formula	symmetry	case	theory	S(298.15 K) [J/(mol K)]	expt.
rhombohedral TiTaC2	R-3m	-	PBEsol	64.72	-
AlBNAs	R3m	-	PBEsol	55.76	-
rhombohedral alane (AlH3)	R-3c	at 3 GPa	PBEsol	29.772	AlH3 (hexagonal, R-3c) at ambient pressure: standard entropy 30 J/(mol K) (298.15 K)
trigonal GaAl2As3	P3m1	-	PBEsol	177.54	-
Ga3P2As	P3m1	-	PET-OMAD-S (machine-learned potential)	175.74	-
D022 VNi3	-	-	PBEsol	106.80	-
hexagonal SrZn5	P6/mmm	-	PBEsol	240.06	-
tetragonal TaSiAs	P4/nmm	-	PET-OMAD-S (machine-learned potential)	81.69	-
hexagonal BaAuAs	P63/mmc	-	PBEsol	139.92	-
rhombohedral ordered In0.5Ga0.5P0.5As0.5	R3m	-	PET-OMAD-S (machine-learned potential)	66.10	-
tetragonal BeZnS2	P-4m2	-	PET-OMAD-S (machine-learned potential)	89.08	-
Al4As3Sb	P3m1	-	PBEsol	236.72	-
tetragonal NbMo2	I4/mmm	-	PBEsol	84.39	-
rhombohedral ordered Al0.5Ga0.5N	R-3m	-	PET-OMAD-S (machine-learned potential)	29.70	-
TiO	P63/mmc	-	PBEsol	32.82	TiO (α): standard entropy 34.8 J/(mol K) (298.15 K)
rhombohedral Li3In2	R-3m	-	PBEsol	160.05	-